At the r²SCAN level, tetragonal In1 Sc1 Zr2 (I4/mmm) shows a width of the hyperbolic frequency range of 0.00 eV and a mean imaginary part of the interband dielectric function from 800 to 2500 nm of 35.
At the r²SCAN level, tetragonal Cu2 In1 Zn1 (P4/mmm) shows a width of the hyperbolic frequency range of 0.08 eV and a mean imaginary part of the interband dielectric function from 800 to 2500 nm of 14.
At the r²SCAN level, CaY2Zn9 (R-3m) shows a width of the hyperbolic frequency range of 0.00 eV and a mean imaginary part of the interband dielectric function from 800 to 2500 nm of 41.
According to r²SCAN, orthorhombic Cu1 Ir2 Zn8 (Immm) has a width of the hyperbolic frequency range of 0.00 eV and a mean imaginary part of the interband dielectric function from 800 to 2500 nm of 40.
At the r2SCAN+rVV10 level, tetragonal Ba4 N1 Te2 (I4/mmm) shows a width of the hyperbolic frequency range of 0.06 eV and a mean imaginary part of the interband dielectric function from 800 to 2500 nm of 3.9.
According to r²SCAN, Ca2Pt5Ga4 (Fmmm) has a width of the hyperbolic frequency range of 0.00 eV and a mean imaginary part of the interband dielectric function from 800 to 2500 nm of 37.
According to r²SCAN, Sc4BBr2Cl3 (C2/m) has a width of the hyperbolic frequency range of 0.56 eV and a mean imaginary part of the interband dielectric function from 800 to 2500 nm of 1.3.
According to r²SCAN, hexagonal Au3 La1 Ni2 (P6/mmm) has a width of the hyperbolic frequency range of 0.00 eV and a mean imaginary part of the interband dielectric function from 800 to 2500 nm of 62.
At the r²SCAN level, tetragonal Ag1 In1 Mg2 (P4/mmm) shows a width of the hyperbolic frequency range of 0.00 eV and a mean imaginary part of the interband dielectric function from 800 to 2500 nm of 52.
At the r²SCAN level, orthorhombic Al3 Ca2 Zn4 (Cmce) shows a width of the hyperbolic frequency range of 0.00 eV and a mean imaginary part of the interband dielectric function from 800 to 2500 nm of 61.
At the r²SCAN level, orthorhombic Pd3 Sr4 Zn1 (Pmm2) shows a width of the hyperbolic frequency range of 0.00 eV and a mean imaginary part of the interband dielectric function from 800 to 2500 nm of 23.
At the r²SCAN level, orthorhombic Al2 Ba3 Ge2 (Immm) shows a width of the hyperbolic frequency range of 0.26 eV and a mean imaginary part of the interband dielectric function from 800 to 2500 nm of 9.3.